1. ordered Hg₀.₂₅Mg₀.₇₅Se₀.₇₅Te₀.₂₅ (space group P3m1): PBEsol mean atomic volume 28.3 Å^3/atom
2. Cs₂CuTe₂ (space group C2/m): HSE06 computed bandgap 0.00 eV
3. spinel MnRh₂O₄, at 300 K: r2SCAN+U size of cubic forces relative to harmonic forces in per cent for classical thermal motion 15, four-phonon scattering as a percentage of all scattering of heat-carrying phonons 6, percentage contribution of tunneling to thermal conductivity 1
4. WNi₂ (space group Immm): HSE06 formation energy per atom 0.06 eV per atom
5. V₅Ni₄Pd (space group P4/mmm): r2SCAN (remark: metallic, and in good metals electrons carry most of the heat) bulk modulus divided by modulus of rigidity 2.29, speed of sound (longitudinal) 6.21 km s⁻¹, shear sound velocity 3.26 km s⁻¹, average sound velocity 3.65 km s⁻¹, Debye temp. 472 K, κ_ph,min 1.3 W m-1 K-1
6. tetragonal AgGaSe₂(101) on a tetragonal AlInAs₂(100) [zincblende (110)] substrate: r2SCAN+rVV10 with HSE06 band edges valence band offset ΔE_v (positive if lower in AlInAs₂) -0.291 eV, conduction band offset ΔE_c (positive if lower in AlInAs₂) -0.300 eV
7. ZnInGaO4 (space group R3m), W on Zn's site: HSE06 PL FWHM (300 K, hole capture, initial charge +3) 0.74 eV
8. B-type pentoxide-structured Ta₂O₅(100) covered by Ir(111): r2SCAN+rVV10 (remark: this method failed a lab check: a work of adhesion's change between two substrates) ideal work of separation 1.06 J/m², work of adhesion W_ad (at most 2γ_metal) 1.06 J/m², θ_c 129 °